CaO9Ti4 [P4/n, no. 85]; HSE06; calculated direct band gap: 4.58 eV; mass density: 3.50 g cm⁻³; formation energy with respect to competing phases: 105 meV/atom
AgVZr [P4/nmm, no. 129], pressurized to 7.5 GPa; r²SCAN; lattice parameter a: 3.034 angstrom; unit cell dimension c: 10.98 angstrom; mass density: 8.218 g cm⁻³; mean distance to the closest neighbouring atom: 2.709 angstrom; shortest Zr–X distance (X in the first shell): 2.827 angstrom; first-shell Zr bond distance (max.): 3.104 angstrom
P-4m2 AlInP2(100) [zincblende (110)]/P-3m1 SrMg2As2(0001) stack; r2SCAN+rVV10; work of separation W_sep: 0.91 J m⁻²; shortest interfacial contact distance: 2.47 angstrom; interfacial dipole: 1.24 eV
Hf4PtSi5 [Pmmn, no. 59]; r²SCAN; E_f: -0.82 eV per atom
BaSn5 [Immm, no. 71]; r²SCAN; electric field gradient V_zz at Ba: -3.71 ×10²¹ V/m²; Ba quadrupolar asymmetry parameter η_Q: 0.53; magnitude of C_Q(Ba): 21.2 MHz; highest pure quadrupole resonance frequency of barium: 11.1 MHz
Ni2Co3O8 [C2/m], (001) surface, ending in 2 O over Ni; r²SCAN; electron work function: 6.03 eV
AlIn2PdPt2Ti3 [Amm2, no. 38]; r²SCAN; volume per atom: 16.9 Å³/atom
CaPd2Si2 [I4/mmm], neutral Ca vacancy, Ca-rich; r²SCAN; defect formation enthalpy ΔH_f: 3.62 eV
Ba4O10Ti3 [Fmm2, no. 42]; r²SCAN; specific isochoric heat capacity c_v at T = 298 K: 0.407 J/(g K)
Pb2ZrTiO6 [Cm]; r²SCAN; closest Ti–O contact distance: 1.83 angstrom; closest Zr–O contact distance: 2.01 angstrom; closest Pb–O contact distance: 2.38 angstrom
Rb2Li2SiO4 [P-1], Si vacancy, in the growth that favours it most; r2SCAN with HSE06 band edges (remark: further charges may be stable); defect formation energy of the +2 charge state for E_F at the valence band edge: 0.97 eV; defect formation energy of the +1 charge state for E_F at the valence band edge: 1.68 eV; defect formation energy of the 0 charge state for E_F at the valence band edge: 3.38 eV; defect formation energy of the -1 charge state for E_F at the valence band edge: 5.86 eV; defect formation energy of the -2 charge state for E_F at the valence band edge: 8.91 eV; defect formation energy of the -3 charge state for E_F at the valence band edge: 13.45 eV
AlMgZn5 [Pnma, no. 62]; r²SCAN; mean Bader effective charge Q_B of Mg: 1.57 e; mean Bader effective charge Q_B of Zn: -0.48 e; mean Bader effective charge Q_B of Al: 0.83 e
Pd2SiYb [Pnma, no. 62]; r²SCAN; ε″ (interband, 3 eV): 11; ε″ (interband, 5 eV): 5.6
C11b niobium disilicide, under +2.25% shear between [100] and [001]; r2SCAN+SOC; D(E) averaged from about 0.2 eV below to about 0.2 eV above E_F: 0.287 states/eV per atom; Fermi velocity averaged over the Fermi surface: 7.314 10⁵ m/s
Ta2MoO6 [P42/mnm]; r2SCAN+U; bulk modulus: 226 GPa
CaPt3Si2 [C2/m, no. 12]; r²SCAN; 5d orbital population per Pt atom (occupied states): 9.0; DOS-weighted average of E − E_F over occupied Pt 5d states: -4.12 eV; 3p orbital population per Si atom (occupied states): 3.0; DOS-weighted average of E − E_F over occupied Si 3p states: -4.32 eV